First-principles data

r2SCAN+rVV10 shifted to the HSE06 gap run on HgZn2Te3 [Cc] finished: n∞ = 2.94, electronic dielectric constant = 8.64, n at 589 nm = 3.36, birefringence in the long-wavelength limit = 0.035, birefringence Δn at 589 nm = 0.068, photon energy hν at the 1 per micron onset of direct absorption = 1.49 eV